First-principles data

When CoPtNi2Si5 (Imm2) (+4.5% biaxial strain in the (001) plane) is calculated with HSE06, the calculated band gap is 0.00 eV.